At the r²SCAN level, ZrW4Zn in P4/nmm, #129 shows a volume per atom of 16.9 A^3/atom. At the rVV10 level, C7H7ClO4 in P-1, #2 (+4.5% equibiaxial strain in (010)) (remark: doubtful) shows a directional harmonic mean hole mass ⟨1/mh*⟩⁻¹ of 4.624 m₀. At the r2SCAN+rVV10 with HSE06 band edges level, I-42d MgSiAs2(001) covered by Fd-3m Si(100), coincidence cell 3 (remark: this method missed its lab check) shows a valence band offset ΔEv (positive if lower in MgSiAs2) of 0.50 eV and a conduction band offset ΔEc (positive if lower in MgSiAs2) of -0.14 eV. At the optB88-vdW level, Pt2AgAuGa4 in Pm, #6 (-1% equibiaxial strain in (010)) shows a mean density of states in a window of roughly ±0.2 eV centred on EF of 0.287 states/eV per atom. According to r²SCAN, La2W2N5 in P4/mmm, #123 has an absorptive part of the interband relative permittivity at 3 eV of 7.0 and an absorptive part of the interband relative permittivity at 5 eV of 7.7. According to r2SCAN+SOC, RbPbMnCl5 in C2/c, #15 has a magnetocrystalline anisotropy energy per unit volume of 0.021 MJ/m³ and an anisotropy energy E_ani of 0.034 meV per magnetic atom. According to PET-OMat-S (machine-learned potential), SrZn2P2 in I4/mmm, #139 has a min. optical phonon freq. at Γ (imag. as negative) of 70.66 cm^-1. According to r2SCAN+SOC, holes in benitoite-type KMgP3O9 has a S (900 K, doping 1e+18 cm⁻³) of 795 μV/K, a S (900 K, doping 1e+19 cm⁻³) of 597 μV/K, a S (900 K, doping 1e+20 cm⁻³) of 398 μV/K and a S (900 K, doping 1e+21 cm⁻³) of 200 μV/K.